Pd2FeO6 (P-31m, #162)
functional: HSE06 hybrid DFT
theoretical E_g^dir: 1.56 eV

Mg4ZrAg5 (P4/mmm), +1% biaxial strain in the (110) plane
functional: r2SCAN+rVV10
density of states N(E) averaged over approximately E_F ± 0.2 eV: 0.461 states/eV per atom

HfTaO3N (P21)
functional: r2SCAN meta-GGA
electron m* at 8° relative to [101]: 1.1 m₀
electron effective mass along b: 2.1 m₀
electron m* at 5° relative to [10−1]: 2.4 m₀

zinc-blende GeSi (F-43m), F on Ge's site
functional: r2SCAN with HSE06 band edges
zero-phonon energy for hole capture at a centre of charge -1: 0.56 eV
PL FWHM (300 K, hole capture, initial charge -1): 0.22 eV

Tc5Si3 (I4/mcm, #140)
functional: r2SCAN meta-GGA
L*: 79
a* value: 0.00
CIELAB b*: 1
chroma C*: 1

SnRhTiLi (F-43m, #216), on the lattice of LiZrRhSn
functional: M06-SX
theoretical smallest direct gap: 2.140 eV
harmonic mean of the directional hole effective masses: 0.774 m₀

ordered CaPtIn1.5Ga0.5 (Cm, #8)
functional: r2SCAN meta-GGA
first-neighbor distance r(Pt–Ga): 2.63 Å
first-neighbor distance r(Pt–In): 2.73 Å
first-neighbor distance r(Ca–Pt): 2.90 Å

NaTlTi4P6O24 (R-3, #148)
functional: HSE06 hybrid DFT
mean atomic volume: 12.9 Å³/atom

ZrCu2SeS2 (C2/m, #12)
functional: r2SCAN with spin–orbit coupling
remark: The undoped crystal's own electrons and holes change the coefficient by 10 μV/K or more up to 10¹⁸ per cm³ at 600 K and up to 10¹⁹ at 900 K, and the second set's often at heavier doping and lower temperature too. Those values hang on the gap, and on giving electrons and holes the same relaxation time. r2SCAN usually makes a gap too narrow. HSE06 gives these bands a gap of 1.23 eV
intrinsic thermopower at 900 K with a scattering rate proportional to the density of states: -95 uV/K

Ir3ScB4 (P63/m, #176)
functional: r2SCAN meta-GGA
remark: without LO-TO splitting
top zone-centre optical mode: 1012 cm⁻¹

Mo5W6Nb (Immm, #71)
functional: r2SCAN meta-GGA
elastic stiffness C44: 123 GPa
elastic stiffness C55: 168 GPa
elastic stiffness C66: 123 GPa

Ga2Pt2Mn (Pmmn, #59)
functional: r2SCAN meta-GGA
EFG tensor eigenvalue V_zz for Mn: 3.83 ×10²¹ V/m²
manganese electric field gradient (EFG) asymmetry parameter: 0.28
modulus of the manganese nuclear quadrupole coupling e²Qq/h: 30.6 MHz
highest ν_NQR(Mn): 9.03 MHz